First-principles data

| Formula | Symmetry | System | Theory | Remark | V/N [Å³ per atom] |
|---|---|---|---|---|---|
| LaMn2Ge2N | Cmmm | +1% biaxial strain in the (001) plane | hybrid DFT (HSE06) | doubtful: this method may have relaxed the cell to another structure than the given one | 17.1 |
| Hf4S3Se2Te3 | P3m1, no. 156 | - | r2SCAN+rVV10 | - | 26.0 |
| LiAg2NbSeS3 | Cm, no. 8 | - | DFT-PBEsol | - | 26.7 |
| Mn-In-Al compound Mn3InAl5 | Amm2, no. 38 | - | DFT (r2SCAN) | - | 15.8 |
| Sc4RuCu2 | R-3m | - | DFT (r2SCAN) | - | 18.7 |
| Cs2Zn2AsP | P-6m2, no. 187 | 1/1 superlattice | DFT-PBEsol | - | 28.7 |
| La-Ag-In compound La2Ag2In3 | C2/m, no. 12 | - | DFT (r2SCAN) | - | 25.7 |
| Ta-Ru compound TaRu3 | P63/mmc, no. 194 | - | DFT (r2SCAN) | - | 14.5 |